First-principles data

SrPtZn2 (R3m); r2SCAN+SOC; volume of the unit cell (hexagonal axes) 269.4 Å³; number of formula units Z 3
Fe3Th3Sb4 (I-43d); DFT (r2SCAN); volume of the unit cell 920.0 Å³; number of formula units Z 4
Na2SiSe3 (Cmc2_1); DFT (r2SCAN); volume of the unit cell (24 atoms) 667.0 Å³
Ga4Sr3 (Immm); DFT (r2SCAN); volume of the unit cell 403.8 Å³; number of atoms in the cell 14
C3Hf3N8 (Imm2); DFT (r2SCAN); volume of the unit cell 286.2 Å³; number of atoms in the cell 28
GaScTe2Se (Cmc2_1); r2SCAN+rVV10; volume of the unit cell 1162 Å³; number of formula units Z 8
CuCo3Zr8 (C222); DFT (PBEsol); volume of the unit cell (Z = 2) 425.9 Å³; volume per atom 17.75 Å³
LiNaBr2 (Pmc2_1); DFT (r2SCAN); volume of the unit cell 236.6 Å³; number of formula units Z 2
SrIrCuZn (R3m); r2SCAN+SOC; volume of the unit cell (hexagonal axes, 12 atoms) 255.3 Å³; volume per atom 21.28 Å³
Ruddlesden–Popper V2Sr3O7 (I4/mmm); r2SCANh; volume of the unit cell 299.5 Å³; number of atoms in the cell 24; volume per atom 12.48 Å³
Sr2SnGe3P6O24 (Cc); r2SCANh; volume of the unit cell 1768 Å³; number of formula units Z 4
β-magnesium molybdate; DFT (r2SCAN); volume of the unit cell 639.8 Å³; number of formula units Z 8